V6Mo3Mn (space group P2_1/m, #11); DFT (r2SCAN); mean Bader effective charge QB of V: 0.50 e; mean Bader effective charge QB of Mo: -0.77 e; mean Bader effective charge QB of Mn: -0.66 e
KEuVO4 (space group Cmcm); DFT (r2SCAN); V/N: 16.0 Å³ per atom
HfTiN2S (space group I4mm, #107), (001) biaxial strain, ε = -1%; DFT (PBEsol) (remark: without LO-TO splitting); top zone-centre optical mode: 691 cm⁻¹
In2Te2Se (space group I41md); hybrid DFT (HSE06); ε_inf: 5.81; optical refractive index: 2.41; refractive index anisotropy (Δn): 0.077; below-gap reflectance: 0.171; αel: 29.4 Å³ per formula unit
LaMgAuP2 (space group P3m1, #156); DFT (r2SCAN); energy above the convex hull: 0.0 meV atom⁻¹; cohesive energy per atom: 4.24 eV/atom; crystal density: 6.44 g/cm³; energy of formation including the spin-orbit interaction: -1.074 eV/atom
MgV2Rh9 (space group P4/mmm, #123); DFT (r2SCAN); V/N: 13.7 Å³ per atom
CuAlTeS (space group Cc), Mg on Cu's site; hybrid DFT (HSE06); ε(−1/+1) − Ev: 2.08 eV; Ec − ε(−1/+1): 0.40 eV
PdPt4S8 (space group R-3m, #166), T/K = 600; DFT (r2SCAN); median group velocity of heat-carrying phonons along the direction of highest thermal conductivity: 2.0 km s⁻¹; median lifetime of heat-carrying phonons along the direction of highest thermal conductivity: 2.0 ps
La2Cu5Si3 (space group Ibam, #72); DFT (r2SCAN); calculated energy gap: 0.00 eV
AuCoS2 (space group R-3m); hybrid DFT (HSE06); calculated energy gap: 1.26 eV
RbK3Mg2Sn2 (space group Pm, #6); DFT (r2SCAN); energy above the convex hull: 3 meV atom⁻¹; cohesive energy per atom: 1.90 eV/atom; crystal density: 2.52 g/cm³; energy of formation including the spin-orbit interaction: -0.242 eV/atom
SbTe5 (space group P2/m); r²SCAN+rVV10; C44: 17.6 GPa; C55: 20.4 GPa; C66: 7.7 GPa; C15: 4.5 GPa; C25: 22.8 GPa; C35: -8.0 GPa
La3BeAlS7 (space group P6_3, #173), F_S defect, 6c site at fractional coordinates (0.11, 0.59, 0.28), growth optimized for forming this defect; r²SCAN with HSE06 band edges (remark: further charges may be stable); formation energy at the VBM for charge state +1: -1.37 eV
amorphous Ga0.8Hf0.2O1.37N0.15 on GaN; r²SCAN with hybrid band edges (remark: a learned potential made the glass); valence-band edge of GaN above that of Ga0.8Hf0.2O1.37N0.15: 0.749 eV
W3Mo5 (space group Amm2, #38); DFT (r2SCAN); Mo–Mo nearest-neighbor distance: 2.73 angstrom; nearest-neighbour bond length d(W–Mo): 2.73 angstrom
Ca3Rh2In3 (space group P-62m); DFT (r2SCAN); ħω_p: 5.12 eV; square root of the mean-square Fermi velocity: 6.37 ×10⁵ m/s; figure of merit ρ0λ: 12.8 ×10⁻¹⁶ Ω m²; lowest plasma frequency ωp: 4.64 eV; largest principal plasma frequency: 5.35 eV; resistivity–mean free path product along the best axis: 12.0 ×10⁻¹⁶ Ω m²
C12H13ClN2OS (space group P-1, #2); r²SCAN+rVV10; conduction-band density-of-states effective mass: 9.6 m0; effective conduction band density of states (300 K): 7.5e+20 cm^-3; CB1–CB2 separation: 0.01 eV; effective mass of holes: 42 m0; hole DOS mass mdh: 15 m0; 300 K effective density of valence-band states NV: 1.5e+21 cm^-3
Y8GeSi3Se4 (space group R-3m, #166); DFT (r2SCAN); number of 4d electrons per yttrium atom in filled states: 2.0; centroid of the occupied Y 4d PDOS (EF = 0): -2.51 eV; number of 4s electrons per germanium atom in filled states: 1.4; centroid of the occupied Ge 4s PDOS (EF = 0): -7.82 eV; number of 4p electrons per germanium atom in filled states: 3.3; centroid of the occupied Ge 4p PDOS (EF = 0): -1.31 eV
AgMn2Cl6 (space group P-31m, #162); hybrid DFT (HSE06); calculated band gap in one spin channel: 4.97 eV
Ti2InC MAX phase; revPBE+D3; lattice parameter along the a axis: 3.090 angstrom; unit-cell parameter c: 13.927 angstrom; vs measured: a = 3.13, c = 14.06 Å (MAX phase)
Sc5Ta2C4N3 (space group R-3m, #166); r²SCAN, with independent particles; imaginary part of the film's refractive index at 248 nm: 1.68; optical constant n of the film at a wavelength of 248 nm: 2.70
Cu2CdSiTeS3 (space group Cm, #8); DFT (r2SCAN); refractive index for polarisation parallel to the b-axis: 2.733; refractive index for light polarized at θ = 42° from z and φ = 180° from x: 2.771; refractive index for light polarized at θ = 48° from z and φ = 0° from x: 2.841
Cs2AuI6Br (space group I4/mmm, #139); r²SCAN+rVV10; calculated smallest direct gap including spin–orbit coupling (SOC): 0.98 eV
MgNi2H3 (space group Cmce, #64); DFT (r2SCAN); color coordinate L*: 59; redness (a*): 0.00; CIELAB b* (+ yellow, − blue): -10; CIELAB chroma C*: 10
K2ThF6 (space group P-62m, #189), mobile electrons; r²SCAN + SOC (remark: The electrons are so heavy that they may hop rather than move in bands, which the calculation assumes); Seebeck coefficient (1e+18 cm⁻³ doping, 300 K): -747 uV/K; Seebeck coefficient (1e+19 cm⁻³ doping, 300 K): -549 uV/K; Seebeck coefficient (1e+20 cm⁻³ doping, 300 K): -353 uV/K; Seebeck coefficient (1e+21 cm⁻³ doping, 300 K): -172 uV/K
Ba4MgZn3 (space group P4/mmm, #123); DFT (r2SCAN); wavelength of the reflectance dip: 670 nm; dip reflectance: 47 %
Hf3CuC (space group Cmcm, #63); DFT (r2SCAN); absorption cross section per unit volume of a small sphere in water from 400 to 700 nm: 22 μm²/μm³; absorption cross section per unit volume of a small sphere in water from 700 to 1350 nm: 5.1 μm²/μm³
Ta5Nb6Au (space group Immm, #71); DFT (r2SCAN); density of electronic states at εF: 0.90 per eV per atom
pyrite-type PtSb2; vdW-DF3-opt2; K0: 110 GPa
FeAlB (space group I41/amd); DFT (r2SCAN); shear elastic modulus: 107 GPa; Young's modulus: 266 GPa
CBiO3 (space group R-3m, #166), 2D slab, layer number N = 1; HISS; E_vac − E_VBM: 6.18 eV
Mg2NiRuGe2 (space group Ibam); DFT (r2SCAN); electric field gradient Vzz at Mg: -1.12 ×10²¹ V/m²; EFG asymmetry (Mg): 0.14; absolute value of the nuclear quadrupole coupling constant of magnesium: 5.37 MHz; frequency of the uppermost Mg NQR line: 1.60 MHz; electric field gradient Vzz at Ni: 0.97 ×10²¹ V/m²; EFG asymmetry (Ni): 0.99